Calculated properties

Formula  Method  Remark  Result
film of cubic ZnSe(110) on cubic Mg3NF3(100), lattice match 2  r2SCAN+rVV10  -  ideal work of separation (W_sep) 0.583 J/m^2; shortest nearest-neighbor distance across the interface 2.10 Å; interface dipole potential step ΔV 1.29 eV
film of tetragonal HgI2(001) on tetragonal SnO2(100)  r2SCAN+rVV10  -  ideal work of separation (W_sep) 0.213 J/m^2; shortest nearest-neighbor distance across the interface 3.27 Å; interface dipole potential step ΔV -0.488 eV
film of β-PbF2(110) on cubic Ge(110), lattice match 2  r2SCAN+rVV10  -  ideal work of separation (W_sep) 0.882 J/m^2; shortest nearest-neighbor distance across the interface 1.89 Å; interface dipole potential step ΔV -1.34 eV
film of cubic TiN(100) on hexagonal Li3As(0001)  r2SCAN+rVV10  this method failed a lab check: work of separation  ideal work of separation (W_sep) 0.839 J/m^2
film of half-Heusler ZrCoBi(100) on tetragonal PdS(001)  r2SCAN+rVV10  -  ideal work of separation (W_sep) 2.47 J/m^2; shortest nearest-neighbor distance across the interface 2.13 Å; interface dipole potential step ΔV -1.51 eV
film of tetragonal Sn(110) on trigonal AlPO4(0001)  r2SCAN+rVV10  this method failed a lab check: work of separation  ideal work of separation (W_sep) 0.694 J/m^2
Pnnm PtGe2(110) on I4/mmm Sr2TiO4(001)  r2SCAN+rVV10  this method failed a lab check: work of separation  ideal work of separation (W_sep) 0.845 J/m^2
V(110)/SrF2(111)  r2SCAN+rVV10  this method failed a lab check: a work of adhesion's change between two substrates  separation work 0.700 J/m^2; W_adh (upper limit 2 × metal surface energy) 0.695 J/m^2; contact angle (CA) 140 degrees